- BaZnGe3 [I-4m2]: DFT-PBEsol unit cell volume 225.3 Å³, number of formula units Z 2
- CoTiAl3 [P3m1]: DFT-PBEsol unit-cell volume (5 atoms) 77.30 Å³
- RbTe [Pbam]: DFT-PBEsol unit cell volume (8 atoms) 303.3 Å³
- Sc2S3 [C2/m]: DFT-r2SCAN unit-cell volume 426.7 Å³, number of formula units Z 4
- W2MoReSe8 [Pm]: r2SCAN+rVV10 unit cell volume 255.0 Å³, number of atoms in the cell 12, volume per atom 21.25 Å³
- Hg(IO3)2 [P3]: r2SCAN+rVV10 unit cell volume (Z = 1) 131.0 Å³
- Cu2InN [R-3m]: r2SCAN+SOC conventional cell volume (hexagonal axes) 161.9 Å³, number of formula units Z 3
- Pb3Mg3SSe5 [P3m1]: vdW-DF2 unit-cell volume 321.1 Å³, number of atoms in the cell 12
- GaPd2Cu [Fm-3m]: DFT-HSE06 volume of the unit cell 221.6 Å³, number of formula units Z 4
- Ag2PbGeO4 [P-3m1]: SevenNet-l3i5 (machine-learned potential) unit cell volume 124.7 Å³, number of atoms in the cell 8
- ThSbAs [I4/mmm]: DFT-r2SCAN unit cell volume (12 atoms) 322.4 Å³
- TlPS3 [Immm]: DFT-PBEsol cell volume V (Z = 4) 472.7 Å³
- MgGa2SiN4 [Pmn21]: r2SCAN+rVV10 unit cell volume (Z = 2) 174.7 Å³, volume per atom 10.92 Å³
- BaPtF6 [R-3]: DFT-PBE unit-cell volume (hexagonal axes, Z = 3) 367.9 Å³
- WTiC [Cmmm]: PET-MAD-S 1.6 (machine-learned potential) volume of the conventional unit cell (12 atoms) 152.3 Å³
- Co4Au5 [I4/mmm]: DFT-r2SCAN unit-cell volume (18 atoms) 269.3 Å³, volume per atom 14.96 Å³